Calculations on V2SnWS8 (space group Pmm2) with DFT-PBEsol yield a magnetic moment of 0.10 μB/atom.

With DFT-r2SCAN, we obtain for VNi2Ir2 (space group C2/m) a magnetic moment of 0.14 μB/atom.

With DFT-r2SCAN, we obtain for CoAuZn6 (space group P4/mmm) a magnetic moment of 0.00 μB/atom.

With DFT-r2SCAN, we obtain for K2LiNpS4 (space group P2/m) a magnetic moment of 0.00 μB/atom.

Calculations on Sr2MoOS3 (space group P1) with DFT-r2SCAN yield a magnetic moment of 0.01 μB/atom.

Calculations on V4InC2As (space group P-6m2) with DFT-r2SCAN yield a magnetic moment of 0.00 μB/atom.

With r2SCAN+rVV10, we obtain for Cu4SnO4 (space group P1) (remark: the magnetic order is undecided) a magnetic moment of 0.00 μB/atom.

With DFT-r2SCAN, we obtain for MoMnNi2 (space group I4/mmm) (remark: doubtful) a magnetic moment of 0.54 μB/atom.

Calculations on LiAgAl2Se4 (space group I-4) with DFT-r2SCAN yield a magnetic moment of 0.00 μB/atom.

Calculations on Li5CoSeO2 (space group P4/mmm) with DFT-PBEsol yield a magnetic moment of 0.22 μB/atom.

Calculations on GdNbSiN4 (space group Cc) with DFT-r2SCAN yield a magnetic moment of 0.00 μB/atom.

With rMS-RPBEl, we obtain for CoRu2PdGe4 (space group Pm) a magnetic moment of 0.06 μB/atom.

With r2SCAN+rVV10, we obtain for HgGa2SiAs4 (space group I-42m) a magnetic moment of 0.00 μB/atom.

With DFT-r2SCAN, we obtain for BaRhSbO6 (space group P312) a magnetic moment of 0.00 μB/atom.

Calculations on MnAlGe (space group Pmmn) (all spins aligned parallel) with DFT-HSE06 yield a magnetic moment of 1.04 μB/atom. When MnAlGe (Cu2Sb type, P4/nmm) is measured, the saturation moment per atom is 0.567 μB.

With DFT-r2SCAN, we obtain for FeAl2S4 (space group Fd-3m) a magnetic moment of 0.00 μB/atom.

With DFT-PBEsol, we obtain for RhCo2Ni8 (space group C2/m) (-2.4% biaxial strain in the (010) plane) a magnetic moment of 0.84 μB/atom.

Calculations on Fe4CoNi15 (space group P4/mmm) (uniaxial strain ∥ [110]: -3%) with DFT-HSE06 yield a magnetic moment of 1.38 μB/atom.

Calculations on CsTl2WBr8 (space group P2/m) with r2SCAN+U+rVV10 yield a magnetic moment of 0.00 μB/atom.

Calculations on Y2Ru5Zn5 (space group Pmmm) with DFT-r2SCAN yield a magnetic moment of 0.11 μB/atom.

With DFT-r2SCAN, we obtain for Ni4Pd5Ag (space group P4/mmm) a magnetic moment of 0.50 μB/atom.

With DFT-r2SCAN, we obtain for Zr3Cu2Zn7 (space group R-3m) a magnetic moment of 0.21 μB/atom.

With r2SCAN+U, we obtain for LiNiAcF6 (space group P312) a magnetic moment of 0.22 μB/atom.

With r2SCAN+U, we obtain for NiIn2GeO6 (space group Pna21) a magnetic moment of 0.00 μB/atom.